Computed values

According to DFT-r2SCAN, Mn2Zn [Cmcm] has a DOS at EF of 0.56 per eV per atom. According to DFT-HSE06, CsSnH [Ama2] has a speed of sound (shear waves, polycrystal) of 1.237 km/s and a Debye temperature from elastic constants of 125.9 K. At the MACE-MPA-0 (machine-learned potential) level, MgZr2Ti [P4/mmm] shows an elastic stiffness constant C44 of 63.66 GPa, a Poisson's ratio from the Hill-averaged bulk and shear moduli of 0.302, a polycrystalline longitudinal elastic wave velocity vl of 4.988 km/s, a speed of sound (shear waves, polycrystal) of 2.658 km/s and a Debye temperature from elastic constants of 317.9 K. At the MS2 level, He at an interstitial site (He_i) in Y6Pt7Ag [R-3] (remark: in a cell of 14 atoms) shows an interstitial helium binding energy of -2.04 eV and a ΔV on adding one He atom of 7.7 Å3. At the DFT-PBEsol level, ReSTe [F-43m] (remark: without LO-TO splitting) shows a highest phonon wavenumber at q = 0 (without LO–TO splitting) of 445 cm⁻¹. According to r²SCAN+rVV10, CsLaCdTe3 [Cmcm] has a density of 5.40 g/cm^3, an energy relative to the most stable decomposition products of -20 meV atom⁻¹ and an E_coh of 3.68 eV/atom. Measurements on it find a density of 5.404 g/cm³ (orthorhombic, calculated from X-ray cell). According to dielectric-dependent PBE0, amorphous Sc0.7Si0.3O1.41N0.16 on Ge (remark: a learned potential made the glass; this method failed its lab check) has a calculated insulator bandgap Eg of 5.894 eV. At the DFT-r2SCAN level, a neutral Au antisite on the Ni site (AuNi) (site 1 of 2) in Ni2AuCu [I-4m2] (32-atom supercell) shows an electronic density of states near the Fermi level (within about 0.4 eV) of 0.824 states/eV per atom, an electron spin polarization in an energy window around EF of -59.82 %, a total magnetic moment per cell of 8.61 μ_B and a maximum site-projected spin moment of 0.728 μ_B. According to DFT-r2SCAN, Y4Rh2In5 [P2/m] has a DOS at EF of 0.54 per eV per atom. At the DFT-r2SCAN level, YCu2Ga2 [P4/nmm] shows an average volume per atom of 16.8 Å³/atom. At the DFT-r2SCAN level, LuFe2Ge2 [I4/mmm] shows a density of 8.89 g/cm^3, an energy relative to the most stable decomposition products of -21 meV atom⁻¹, an E_coh of 4.70 eV/atom and a DOS at EF of 0.32 per eV per atom. According to r²SCAN+rVV10, AgAuTe [C2/m] has a CIE 1976 lightness of 70, a CIELAB a* of -1, a CIELAB b* of -2 and a chroma (C*ab) of 2.